| compound | symmetry | system | measured | functional | remark | result |
|---|---|---|---|---|---|---|
| Hf$_3$Sn$_2$S$_5$Se$_5$ | No. 156 | substitutional Ga on the Sn site (site 2 of 2), substitution level 1/6 | - | rVV10 | doubtful | net spin moment of the cell 0.147 μB; largest spin moment on one atom 0.033 μB |
| m-zirconia | - | interstitial Cr atom | - | r2SCAN with HSE06 band edges | further charges may be stable | zero phonon line (electron capture at charge +3) 2.84 eV; relaxation energy (electron capture at charge +3) 1.35 eV; mean phonon energy (electron capture at charge +3) 51 meV; lower bound on the Huang Rhys factor (electron capture at charge +3) 26.2; classical barrier to nonradiative capture (electron capture at charge +3) 0.41 eV; emission peak if radiative (electron capture at charge +3) 1.49 eV |
| Cs2LiWF6 | Pmmn | - | - | r2SCAN+U | - | magnetisation 0.20 T |
| Zn2ScSbO6 | R3 | (11-20) surface, ending in 2 O over O, from the bulk band edges | - | HSE06 | - | surface electron affinity 3.79 eV |
| orthorhombic MoErB₄ | Pbam, orthorhombic | - | - | r2SCAN | - | electron mass (along a) 0.44 m_e; electron mass (along c) 0.48 m_e; electron mass (along b) 0.87 m_e |
| CaZnOS (calcium zinc oxysulfide) | No. 186 | O vacancy | - | r2SCAN with HSE06 band edges | further charges may be stable | emission width at 300 K (electron capture at charge +1) 0.51 eV |
| CsRbK$_4$Te$_2$H$_2$ | No. 139 | [110] axis strained uniaxially by -3% | - | PBEsol | - | calculated smallest direct gap 2.241 eV |
| Na$_2$NiRhF$_8$ | No. 65 | - | - | r2SCAN+U | - | quadrupole coupling size (Ni) 55.4 MHz; highest NQR line (Ni) 27.7 MHz; field gradient Vzz (Rh) -19.8 ×10²¹ V/m²; field gradient's asymmetry (Rh) 0.35 |
| rock-salt TiN | Fm-3m | - | shear modulus = 173 GPa (Brillouin scattering), Young's modulus = 345 GPa, Poisson's ratio = 0.19 (cubic), C11 = 625 GPa (cubic), C12 = 171 GPa (cubic) | AM05 | - | isotropic shear modulus 203 GPa; isotropic Young's modulus 498 GPa; isotropic Poisson's ratio 0.225; elastic constant C11 649 GPa; elastic constant C12 127 GPa; elastic constant C13 127 GPa |
| AgInSe2 | R-3m | (10-14) surface | - | r2SCAN+rVV10 | - | surface energy 0.42 J/m² |
| FeMoO4 | P-1 | - | - | Meep, on r2SCAN with the gap of HSE06 | - | wire grid's extinction ratio at 365 nm 5.5 dB; wire grid's transmittance at 365 nm 70 % |
| Ti$_7$Cr | No. 65 | - | - | PBEsol | - | lowest optical phonon at the zone centre (negative if imaginary) 50.97 cm⁻¹ |
| Ca$_2$Pt$_3$InSi$_4$ | No. 115 | - | - | r2SCAN | - | states at the Fermi level 0.35 per eV per atom |
| VPd | No. 51 | - | - | HISS | - | volume 13.9 Å³ per atom |
| Zr$_{10}$Ge$_6$C | No. 162 | - | - | r2SCAN | - | superconducting temperature at other mu star (0.10) 0.45 K; superconducting temperature at other mu star (0.16) 0.00 K |
| amorphous Si66B18Ca16 oxynitride with 57% N | - | - | - | r2SCAN | a learned potential made the glass | static dielectric constant 8.263 |
| TlCaSeCl | R3m | - | - | r2SCAN+rVV10 | - | electron density of states mass 2.7 m_e; effective density of conduction states at 300 K 1.1e+20 per cm³; distance to the next conduction band 0.89 eV; hole mass 0.83 m_e; hole density of states mass 0.99 m_e; effective density of valence states at 300 K 2.5e+19 per cm³ |
| Cu$_8$Zn$_3$Si | No. 1 | - | - | r2SCAN | - | field gradient Vzz (Si) 0.56 ×10²¹ V/m²; field gradient's asymmetry (Si) 0.67 |
| Tl$_9$SmTe$_6$ | No. 87 | - | - | r2SCAN+rVV10 | - | elastic constant (C11) 54.0 GPa; elastic constant (C12) 21.5 GPa; elastic constant (C13) 20.5 GPa; elastic constant (C33) 45.4 GPa; elastic constant (C44) 17.0 GPa; elastic constant (C66) 16.1 GPa |
| RbNiPaSe$_3$ | No. 63 | - | - | HSE06 | - | calculated least direct gap 1.38 eV; calculated band gap with spin-orbit coupling 1.26 eV; calculated least direct gap with spin-orbit coupling 1.28 eV |
| Fe$_2$CoRhN | No. 123 | - | - | r2SCAN | - | magnetisation 1.78 T; spin polarisation at Fermi level -69 % |
| PtInGe | R-3m | - | - | r2SCAN | - | bulk modulus 114 GPa |
| MoFePt$_4$ | No. 12 | - | - | r2SCAN | - | states at the Fermi level per eV per atom of its element (Mo 4d) 0.83; states at the Fermi level per eV per atom of its element (Fe 3d) 0.60; states at the Fermi level per eV per atom of its element (Pt 5d) 0.35 |
| La4GaTe3 | P2/c | - | - | r2SCAN+rVV10 | - | electrons per atom (filled shells, Ga 4p) 2.3; band centre from the Fermi level (filled shells, Ga 4p) -0.77 eV; electrons per atom (filled shells, Te 5s) 1.6; band centre from the Fermi level (filled shells, Te 5s) -11.94 eV; electrons per atom (filled shells, Te 5p) 4.4; band centre from the Fermi level (filled shells, Te 5p) -3.66 eV |